{"formula": "tetragonal Co₃Ni₅", "sg": "I4̄m2", "xc": "PBEsol+DMFT", "electronic heat capacity coefficient [mJ/(mol K²)]": 173.52}
{"formula": "Pt2Pd2Ni2AlGa", "sg": "Pmmm", "case": "1 + 1 superlattice", "xc": "PBEsol+DMFT", "electronic heat capacity coefficient [mJ/(mol K²)]": 41.152}
{"formula": "CaCo2SiGe", "sg": "I4mm", "xc": "PBEsol+DMFT", "electronic heat capacity coefficient [mJ/(mol K²)]": 5.840}
{"formula": "tetragonal MgTaCo₄Ga₂", "sg": "P4/mmm", "xc": "PBEsol+DMFT", "electronic heat capacity coefficient [mJ/(mol K²)]": 33.936}
{"formula": "CoRh", "sg": "Amm2", "xc": "PBEsol+DMFT", "electronic heat capacity coefficient [mJ/(mol K²)]": 19.910}
{"formula": "cubic NbRhSb", "sg": "F4̄3m", "case": "(110) face, 10.9 Å film", "xc": "PBEsol+DMFT", "electronic heat capacity coefficient [mJ/(mol K²)]": 9.072}
{"formula": "tetragonal Y₂CoNi₃Si₄", "sg": "P4̄m2", "case": "+1.5% biaxial strain in the (100) plane, other dimensions held", "xc": "PBEsol+DMFT", "electronic heat capacity coefficient [mJ/(mol K²)]": 22.50}
{"formula": "tetragonal Ti₄MnCo₃", "sg": "P4/mmm", "xc": "PBEsol+DMFT", "electronic heat capacity coefficient [mJ/(mol K²)]": 23.928}
{"formula": "orthorhombic V₅Si", "sg": "Cmmm", "case": "at 4.5 GPa", "xc": "PBEsol+DMFT", "electronic heat capacity coefficient [mJ/(mol K²)]": 17.388}
{"formula": "tetragonal NdRuAsO", "sg": "P4/nmm", "xc": "PBEsol+DMFT", "electronic heat capacity coefficient [mJ/(mol K²)]": 2.732}
{"formula": "rhombohedral Na₂MoBr₆", "sg": "R3̄", "xc": "PBEsol+DMFT", "electronic heat capacity coefficient [mJ/(mol K²)]": 115.47}
{"formula": "orthorhombic TiTaAl₄", "sg": "Cmcm", "xc": "PBEsol+DMFT", "electronic heat capacity coefficient [mJ/(mol K²)]": 6.354}
{"formula": "TiTa2Ge2Si4", "sg": "C222", "xc": "PBEsol+DMFT", "electronic heat capacity coefficient [mJ/(mol K²)]": 5.373}
{"formula": "monoclinic W₂VS₃Se₃", "sg": "Cm", "case": "-1.5% biaxial strain in the (100) plane", "xc": "PBEsol+DMFT", "electronic heat capacity coefficient [mJ/(mol K²)]": 12.852}
{"formula": "trigonal HfVPb₃S₁₀", "sg": "P3m1", "case": "on the lattice of HfVSn3S10", "xc": "PBEsol+DMFT", "electronic heat capacity coefficient [mJ/(mol K²)]": 60.84}
{"formula": "orthorhombic PtPdCo₃", "sg": "Imm2", "xc": "PBEsol+DMFT", "electronic heat capacity coefficient [mJ/(mol K²)]": 98.40}
{"formula": "NiAl5", "sg": "C2/m", "xc": "PBEsol+DMFT", "electronic heat capacity coefficient [mJ/(mol K²)]": 5.952}
{"formula": "trigonal NbCo₂NiSi₅", "sg": "P3m1", "case": "+0.5% uniaxial strain along [1-100]", "xc": "PBEsol+DMFT", "electronic heat capacity coefficient [mJ/(mol K²)]": 5.121}
{"formula": "Co3Au3Sn2", "sg": "Pm", "xc": "PBEsol+DMFT", "electronic heat capacity coefficient [mJ/(mol K²)]": 41.048}
{"formula": "hexagonal Ti₄InN₂S", "sg": "P6̄m2", "case": "-1.2% biaxial strain in the (11-20) plane", "xc": "PBEsol+DMFT", "electronic heat capacity coefficient [mJ/(mol K²)]": 11.696}
{"formula": "tetragonal RhCoP", "sg": "P4/nmm", "case": "(100) face, 3.5 Å film", "xc": "PBEsol+DMFT", "electronic heat capacity coefficient [mJ/(mol K²)]": 14.445}
{"formula": "monoclinic FeAuBi₄", "sg": "P2/m", "xc": "PBEsol+DMFT", "electronic heat capacity coefficient [mJ/(mol K²)]": 29.184}
{"formula": "hexagonal ordered Ti₀.₇₅Zr₀.₂₅C", "sg": "P6̄m2", "case": "on the lattice of Hf3ZrC4", "xc": "PBEsol+DMFT", "electronic heat capacity coefficient [mJ/(mol K²)]": 0.970}
{"formula": "orthorhombic Nb₄Ru₂CoCu", "sg": "Amm2", "xc": "PBEsol+DMFT", "electronic heat capacity coefficient [mJ/(mol K²)]": 18.296}
{"formula": "B2 TiPt", "sg": "Pm3̄m", "xc": "PBEsol+DMFT", "electronic heat capacity coefficient [mJ/(mol K²)]": 7.440}
{"formula": "tetragonal Co₈Al", "sg": "I4/mmm", "case": "(001) face, 5.2 Å film", "xc": "PBEsol+DMFT", "electronic heat capacity coefficient [mJ/(mol K²)]": 325.80}
{"formula": "monoclinic NbSn₃S₃Se₅", "sg": "Pm", "xc": "PBEsol+DMFT", "electronic heat capacity coefficient [mJ/(mol K²)]": 5.87}
{"formula": "tetragonal IrCoSi", "sg": "P4/nmm", "xc": "PBEsol+DMFT", "electronic heat capacity coefficient [mJ/(mol K²)]": 10.425}
{"formula": "MgTiTa", "sg": "P4/nmm", "xc": "PBEsol+DMFT", "electronic heat capacity coefficient [mJ/(mol K²)]": 7.173}
{"formula": "Nb3N2", "sg": "R-3c", "case": "(10-11) surface, 4.3 Å film", "xc": "PBEsol+DMFT", "electronic heat capacity coefficient [mJ/(mol K²)]": 3.570}
{"formula": "BaCo2Sn2", "sg": "I4/mmm", "xc": "PBEsol+DMFT", "electronic heat capacity coefficient [mJ/(mol K²)]": 31.120}
{"formula": "TaW3Nb2", "sg": "Cmm2", "case": "on the lattice of TaW3Mo2", "xc": "PBEsol+DMFT", "electronic heat capacity coefficient [mJ/(mol K²)]": 9.498}